Formula; Symmetry; Method; Calculated smallest direct gap [eV]
Zn2SnO4; Cmmm; evGW0@r2SCAN; 2.748